Computed values

formula & space group & theory & highest polar longitudinal frequency [cm-1] \\
\hline
CsLuS$_{2}$ & P6$_{3}$/mmc, No. 194 & r2SCAN and r2SCAN+rVV10 & 297 \\
ZnGaAlTe$_{3}$Se & P1, No. 1 & r2SCAN and r2SCAN+rVV10 & 356 \\
ErFe3(BO3)4 & R32 & r2SCAN+U and HSE06 & 1428 \\
La$_{3}$Mo$_{2}$O$_{10}$ & P1, No. 1 & r2SCAN+U and HSE06 & 856 \\
SiTe & C2, No. 5 & r2SCAN and r2SCAN+rVV10 & 491 \\
BaLaCuTe$_{3}$ & Pnma, No. 62 & r2SCAN and r2SCAN+rVV10 & 177 \\
Mg3ZnO4 & P4/mmm & r2SCAN & 694 \\
ordered Mg$_{0.5}$Cd$_{0.5}$O & Cm, No. 8 & r2SCAN & 630 \\
LiMnF$_{4}$·H$_{2}$O & Pnma, No. 62 & r2SCAN+U and HSE06 & 3752 \\
GeRuS & Pmn21 & r2SCAN & 438 \\
Rb$_{7}$GdFe$_{6}$O$_{2}$(PO$_{4}$)$_{8}$ & P-1, No. 2 & r2SCAN+U and HSE06 & 1172 \\
BaSe$_{2}$F$_{10}$ & C2/c, No. 15 & r2SCAN and r2SCAN+rVV10 & 662 \\
Bi$_{2}$O$_{2}$(SeO$_{4}$) & Ccce, No. 68 & r2SCAN & 924 \\
La$_{4}$N$_{2}$S$_{3}$ & Pnnm, No. 58 & r2SCAN & 535 \\
roquesite (CuInS$_{2}$) & - & r2SCAN & 339 \\
AsSF & P2$_{1}$/m, No. 11 & r2SCAN and r2SCAN+rVV10 & 596 \\